Calculated properties

| Formula | Functional | Result |
|---|---|---|
| SiC(110) (F-43m) on a SrMg2Bi2(0001) substrate | r²SCAN+rVV10 | ideal work of separation (W_sep) 1.58 J m⁻²; shortest nearest-neighbor distance across the interface 2.14 Å; interface dipole potential step ΔV 1.45 eV |
| 2L-SrCl2(H2O)2 | r²SCAN+rVV10 | work of adhesion (Wad) 0.574 J m⁻²; interlayer sliding stiffness 32.1 GPa/nm; vertical distance between the layers' facing surface atoms 1.409 Å |